crystal	symmetry	method	remark	result
C49 ZrSi2(021) on a cubic La2O3(110) substrate	-	r2SCAN+rVV10	this method failed a lab check: work of separation	separation work 1.19 J m-2
DyCu31O48	R3, no. 146	r2SCAN+U	-	enthalpy of formation -0.57 eV per atom